First-principles data

* LaCaAsTe [R3m, no. 160]: r2SCAN meta-GGA (remark: signs depend on the cell's orientation) second harmonic generation (SHG) coefficient d33 -14.2 pm/V, second harmonic generation (SHG) coefficient d31 -6.22 pm/V, second harmonic generation (SHG) coefficient d22 2.36 pm/V
* In9Sc2Sr3 [Immm, no. 71]: r2SCAN meta-GGA average volume of strontium atoms by Bader partitioning 21.3 Å3, average volume of scandium atoms by Bader partitioning 14.7 Å3, average volume of indium atoms by Bader partitioning 32.6 Å3
* Cu2Pd5Sb [I4/mmm, no. 139], (100) surface plane, 10.1 Å film: HSE06 hybrid DFT vacuum work function 4.59 eV
* Mg (10-10) grown on SrMg2As2 (10-11): r2SCAN+rVV10 d_min (film–substrate) 2.72 Å, interface dipole 1.00 eV